Within r2SCAN+D3(BJ), a 2D sheet of VOF₃ (No. 14) (2 layers) is found to have a cleavage energy Ecl of 0.23 J/m2.

the SiO₂/MoNb interface was studied in r2SCAN with HSE06 band edges (remark: a learned potential made the glass; doubtful), where its hole barrier height equals 5.305 eV.

Within r2SCAN with spin–orbit coupling, RbThSe2Cl (P21/m) is found to have an energy separation of the spin-split valence bands of 0.00 meV, a k-linear spin-splitting coefficient of the valence band of 0.00 eV Å, a conduction-band spin splitting of 0.00 meV and a conduction-band spin-splitting coefficient α of 0.00 eV Å.

Within r2SCAN, Rb₂Ni₂PuS₄ (No. 12) is found to have a nearest-neighbour Ni–S distance of 2.28 angstrom, a nearest-neighbour Pu–S distance of 2.74 angstrom and a nearest-neighbour Rb–S distance of 3.33 angstrom.